Formula	Symmetry	Case	Method	Total energy per atom referenced to zero strain [meV per atom]	Mean in-plane stress (negative in compression) [GPa]
BeO	P42/mnm	+3% biaxial strain in the (110) plane	DFT-PBEsol	18.14	13.04